Calculated properties

formula  symmetry  system  functional  remark  result  measured
CuGeAsS  Pmn21, orthorhombic  -  DFT-r2SCAN  -  crystal density 5.02 g cm⁻³; ΔE vs. competing phases -15 meV per atom; cohesive energy of the solid 3.66 eV atom⁻¹  -
Mg2ZnTeO6  R3, rhombohedral  at a temperature of 300 K  DFT-r2SCAN  -  lattice thermal conductivity (k_L) 7.1 W/mK; monoisotopic lattice thermal conductivity 7.2 W/mK; κ_L at 100 nm grain size 4.2 W/mK; lattice thermal diffusivity α_L 2.5 mm²/s; isochoric heat capacity per unit volume 2.86 MJ/(m³ K); C_v-weighted anharmonic phonon linewidth as % of frequency 1.6  -
TbFe2Al10  Cmcm, orthorhombic  -  DFT-r2SCAN  -  electron occupation of the 5d subshell per terbium atom 2.4; Tb 5d-band center vs. E_F (occupied states) -2.66 eV; electron occupation of the 3d subshell per iron atom 7.2; Fe 3d-band center vs. E_F (occupied states) -1.58 eV; electron occupation of the 3p subshell per aluminum atom 2.2; Al 3p-band center vs. E_F (occupied states) -4.02 eV  -
Tl2CdBr4  Pbam  -  r2SCAN+rVV10  -  volume 32.2 Å^3/atom  -
KBa2Ga2F11  I4/mmm  -  DFT-r2SCAN  -  Ga–F nearest-neighbor distance 1.86 angstrom; Ba–F nearest-neighbor distance 2.78 angstrom; K–F nearest-neighbor distance 2.99 angstrom  -
Sc2Au2Sn  P4/mbm, tetragonal  -  DFT-r2SCAN  -  axial strain ε_a (%) at a volume strain of 1% 0.29; percent change in lattice parameter c per 1% change in volume 0.42  -
BaCa2Si3O9  P-1, triclinic  -  DFT-r2SCAN  -  electron occupation of the 5p subshell per barium atom 5.9; occupied Ba 5p band centre relative to the VBM -10.36 eV; electron occupation of the 3p subshell per silicon atom 0.9; occupied Si 3p band centre relative to the VBM -4.19 eV; electron occupation of the 2p subshell per oxygen atom 5.2; occupied O 2p band centre relative to the VBM -2.39 eV  -
K2Sc(CO3)(PO4)  P21/m, monoclinic  -  DFT-r2SCAN  -  EFG V_zz (K) 1.59 ×10²¹ V/m²; (V_xx − V_yy)/V_zz at the K site 0.64; magnitude of C_Q(K) 2.32 MHz; highest-frequency K NQR line 1.24 MHz; EFG V_zz (Sc) -1.63 ×10²¹ V/m²; (V_xx − V_yy)/V_zz at the Sc site 0.39  -
TmNiP  P63/mmc  -  DFT-r2SCAN  -  real relative permittivity (n² − k²) at 633 nm -0.67; imaginary permittivity ε″ at 633 nm 17  -
InGa4Sn2  C2/c, monoclinic  -  DFT-r2SCAN  -  worst-axis ρ_0λ 57.5 ×10⁻¹⁶ Ω m²  -
C8H10BrN3O2  Cc, monoclinic  -  r2SCAN+rVV10 shifted to the HSE06 gap  -  direct optical absorption onset E_onset at 1 μm⁻¹ 3.18 eV; calculated excess of the optical onset over the energy gap 0.05 eV; direct optical absorption onset E_onset at 10 μm⁻¹ 3.52 eV; direct contribution to the absorption coefficient at 589 nm 0.00 per μm; maximum theoretical PV efficiency for a 0.5-micrometer-thick absorber (direct absorption only) 2.8 %  -
InF2  C2/m, monoclinic  -  DFT-r2SCAN  -  first-order pressure coefficient of the electronic gap 17.2 meV/GPa; calculated bandgap volume deformation potential α_V -0.68 eV; calculated logarithmic volume derivative of the minimum direct bandgap -2.52 eV; bulk modulus 39.6 GPa  -
Ti6Fe5Ru  Immm  -  DFT-r2SCAN  -  unscreened intraband plasma energy 3.68 eV; smallest eigenvalue of the unscreened plasma frequency tensor 3.46 eV; position of the lowest plasmon resonance 10.40 eV; α_s (opaque sample) 44 %; visible light transmission (VLT) through a 10 nm film 11 %; spectral width of the hyperbolic regime 0.00 eV  -
BaZrGe2O7  C2, monoclinic  at a temperature of 300 K  DFT-r2SCAN  -  ω at 50% κ_ph accumulation 64 cm⁻¹; ω at 90% κ_ph accumulation 228 cm⁻¹  -
HfNb3Co8  P3m1, trigonal  -  DFT-r2SCAN  -  DOS(E_F) (with SOC) 0.77 per eV per atom; E_coh with spin-orbit coupling 5.28 eV atom⁻¹  -
CrB-type strontium monosilicide  -  -  r2SCAN+SOC  The undoped crystal's own electrons and holes change the coefficient by 10 μV/K or more up to 10²¹ per cm³ at 300 K, up to 10²¹ at 600 K and up to 10²¹ at 900 K, and the second set's often at heavier doping and lower temperature too. Those values, of which some even have their sign reversed, hang on the overlap, and on giving electrons and holes the same relaxation time. r2SCAN can close a real gap  thermoelectric power of the undoped crystal at 300 K 1 μV K⁻¹; thermoelectric power of the undoped crystal at 600 K -2 μV K⁻¹; thermoelectric power of the undoped crystal at 900 K -9 μV K⁻¹  -
anhydrous calcium sulfate  Pmn21, orthorhombic  -  r2SCAN+rVV10  -  modulus of elasticity in shear 29 GPa; Young's modulus of elasticity 77 GPa  CaSO4 (anhydrite, Cmcm): shear modulus 33.6 GPa (isotropic polycrystalline average), Young's modulus 87 GPa
HgAl2Te3Se  P1  -  r2SCAN+rVV10  -  occupied Te 5p band centre relative to the VBM -2.05 eV; electron occupation of the 4p subshell per selenium atom 4.7; occupied Se 4p band centre relative to the VBM -2.57 eV  -
pyroxene CaCoGe2O6  -  at a temperature of 600 K  r2SCAN+U  -  frequency below which phonons contribute 50% of κ_L in 100 nm grains 81 cm⁻¹; frequency below which phonons contribute 90% of κ_L in 100 nm grains 242 cm⁻¹  -
epsilon-dititanium nitride  -  -  vdW-DF-cx  -  DOS near E_F (about ±0.4 eV) 0.513 states/eV per atom  -
ZrTiN  Pmmn, orthorhombic  -  DFT-r2SCAN  -  minimum over directions of the phonon-limited resistivity ρ at 300 K (r2SCAN, with SOC correction if any) 28.65 micro-ohm cm  -
HgGeS  Pmmn, orthorhombic  -  HSE06+SOC  -  n_i at 300 K 1.6e+20 cm⁻³; n_i at 600 K 1.7e+20 cm⁻³; n_i at 900 K 2e+20 cm⁻³  -
BaMnBiF  P4/nmm  -  r2SCAN+rVV10  -  high-frequency edge of the phonon DOS 316 cm⁻¹; highest LO phonon frequency at Γ 312 cm⁻¹; mean phonon frequency 135 cm⁻¹; Debye temperature from the mean phonon frequency 258 K; largest gap in the vibrational density of states (VDOS) 0 cm⁻¹; ZPE 25.0 meV per atom  -
PuCu6Ga6  Immm, orthorhombic  (010) surface plane  DFT-r2SCAN  -  adsorption energy of H2O calculated with the r²SCAN functional -0.61 eV; adsorption energy of NH3 calculated with the r²SCAN functional -1.00 eV; r2SCAN adsorption energy difference (H2O minus NH3) 0.383 eV  -
Zn5Ga7  C2/m, monoclinic  -  DFT-r2SCAN  -  plasma frequency 8.99 eV; root mean square (RMS) electron velocity on the Fermi surface 12.7 ×10⁵ m/s; bulk resistivity × electron mean free path 8.26 ×10⁻¹⁶ Ω m²; minimum plasma frequency 7.87 eV; max. plasma freq. 9.62 eV; figure of merit ρλ along the optimal transport axis 7.15 ×10⁻¹⁶ Ω m²  -
YPtAl6  P4/mmm, tetragonal  -  DFT-r2SCAN  -  EFG V_zz (Y) 5.04 ×10²¹ V/m²; (V_xx − V_yy)/V_zz at the Y site 0.00  -
Sr2Ir4InSb3  P-4m2  -  DFT-r2SCAN  -  Sr 4d projected DOS at the Fermi level (states/eV per Sr atom) 0.42; Ir 5d projected DOS at the Fermi level (states/eV per Ir atom) 0.51; In 5s projected DOS at the Fermi level (states/eV per In atom) 0.042; In 5p projected DOS at the Fermi level (states/eV per In atom) 0.41; Sb 5s projected DOS at the Fermi level (states/eV per Sb atom) 0.024; Sb 5p projected DOS at the Fermi level (states/eV per Sb atom) 0.34  -
Ti3In2Ga  Cmmm, orthorhombic  -  DFT-r2SCAN  -  modulus of elasticity in shear 63.2 GPa; Young's modulus of elasticity 157 GPa; transverse contraction ratio 0.24; crystal density 6.85 g cm⁻³; bulk modulus 99.7 GPa; universal anisotropy 0.76  -
ScFe2Ga2C  P4/mmm, tetragonal  -  DFT-r2SCAN  -  unscreened intraband plasma energy 3.14 eV; position of the lowest plasmon resonance 16.50 eV; α_s (opaque sample) 47 %; visible light transmission (VLT) through a 10 nm film 33 %; average interband ε₂ between 800 and 2500 nm 34  -
TaCoTe2  P21/c, monoclinic  2D slab, 2 ML  r2SCAN+D3(BJ)  -  cleavage energy 0.50 J m⁻²  -
rocksalt holmium polonide  -  (110) surface plane, outermost layer HoPo, subsurface HoPo  r2SCAN+rVV10  -  isotropic part of the surface stress tensor (positive for tension) 1.3 N/m  -
La13Gd3O23  P3m1, trigonal  -  DFT-r2SCAN  -  bulk modulus B_0 120 GPa  -